DFT results

According to hybrid DFT (HSE06), RhFeKCl6 (P312, #149) has a magnitude of the largest Fe magnetic moment within atomic spheres of 3.62 Bohr magnetons.